With PBE, we obtain for TiGeSi [P2/c, No. 13] a cell volume (12 atoms) of 182.0 Å³.
Calculations on InGaAl2Se6 [R3] with PBEsol yield a cell volume (hexagonal axes) of 654.6 Å³ and a number of atoms in the cell of 30.
With r²SCAN, we obtain for Sr2AuZn3 [Imm2] a cell volume of 300.2 Å³, a number of atoms in the cell of 12 and a volume per atom of 25.01 Å³.
With r²SCAN, we obtain for YSc5Al3 [P63/mcm] a cell volume of 399.8 Å³ and a number of formula units Z of 2.
With MACE-MPA-0 (machine-learned potential), we obtain for CoPtCu [I4mm, No. 107] a cell volume (Z = 2) of 78.69 Å³.
Calculations on AuSn2In [I4/mmm, No. 139] with PET-OMAD-S (machine-learned potential) (remark: doubtful: it relaxed to a cell whose proportions differ from the given one's by over 8%) yield a cell volume of 186.8 Å³ and a number of formula units Z of 2.
Calculations on Cs4OAt2 [Pbam, No. 55] with r2SCAN+rVV10 yield a cell volume of 661.4 Å³, a number of atoms in the cell of 14 and a volume per atom of 47.24 Å³.
Calculations on AlB2-type CaSi2 with PBEsol yield a cell volume of 59.39 Å³, a number of formula units Z of 1 and a volume per atom of 19.80 Å³.
Calculations on ScRu3C [Pm-3m, No. 221] with HSE06 yield a cell volume of 65.59 Å³ and a number of atoms in the cell of 5.
Calculations on Cd3Ag [Cmmm, No. 65] with PBEsol (remark: doubtful: two programs disagree under PBEsol) yield a cell volume (8 atoms) of 153.9 Å³.
With r²SCAN, we obtain for Fe3P [I-4, No. 82] a cell volume of 362.6 Å³ and a number of atoms in the cell of 32.
With r2SCAN+U, we obtain for Fe3H9S2O15 [P1] a cell volume (29 atoms) of 265.4 Å³.
With r²SCAN, we obtain for K2Se3 [Cmc21, No. 36] a cell volume (20 atoms) of 619.4 Å³.
With r2SCAN-L, we obtain for CaLa [P-3m1] a cell volume of 159.8 Å³, a number of atoms in the cell of 4 and a volume per atom of 39.96 Å³.
With r²SCAN, we obtain for Th2Mn2Ge2C [C2/m] a cell volume (Z = 2) of 265.4 Å³.
With LDA, we obtain for NiAs-type RhBi [P63/mmc] a cell volume (4 atoms) of 80.96 Å³.